Calculated properties

Au$_{4}$Cu$_{2}$K (P4/mmm) / PBE / net magnetic moment: 0.00 μB per formula unit